DFT results

Formula; Symmetry; Functional; Result
cubic CdZn₃Se₄; #215; DFT (r2SCAN); "fixed-lattice dE_VBM/dT at 300 K 0.16 meV/K; zero-point renormalization of the valence band maximum at fixed lattice parameters 35 meV; VBM renormalization at 300 K without thermal expansion 69 meV"
AlAs; -; DFT (r2SCAN); "fixed-lattice dE_VBM/dT at 300 K 0.22 meV/K; zero-point renormalization of the valence band maximum at fixed lattice parameters 44 meV; VBM renormalization at 300 K without thermal expansion 90 meV"
Ca2SeS; R-3m; DFT (r2SCAN); "fixed-lattice dE_CBM/dT at 300 K -0.11 meV/K; ZPR_c at fixed lattice constants -57 meV; conduction band edge shift at 300 K (fixed lattice) -73 meV"
GeSi7; P-43m; DFT (r2SCAN); "fixed-lattice dE_VBM/dT at 300 K 0.13 meV/K; zero-point renormalization of the valence band maximum at fixed lattice parameters 33 meV; VBM renormalization at 300 K without thermal expansion 55 meV"
monoclinic Na₃GaS₃; #14; DFT (r2SCAN); "fixed-lattice dE_CBM/dT at 300 K -0.53 meV/K; ZPR_c at fixed lattice constants -110 meV; conduction band edge shift at 300 K (fixed lattice) -220 meV"